Calculated properties

tetragonal CaYAu2 (No. 123)
functional: DFT (r2SCAN)
unscreened Drude ħω_p: 5.71 eV
smallest principal Drude plasma energy ħω_p: 5.64 eV
lowest volume plasmon energy E_p: 10.95 eV
−Re(ε)/Im(ε) at a wavelength of 633 nm: 1.2
solar energy absorption of an opaque layer: 34 %
visible light transmission (VLT) through a 10 nm film: 60 %

tetragonal Y2Ni4GeAs3 (No. 115)
functional: DFT (r2SCAN)
unscreened Drude ħω_p: 3.77 eV
smallest principal Drude plasma energy ħω_p: 2.93 eV
lowest volume plasmon energy E_p: 17.92 eV
solar energy absorption of an opaque layer: 45 %
visible light transmission (VLT) through a 10 nm film: 29 %
width of the hyperbolic frequency range: 0.00 eV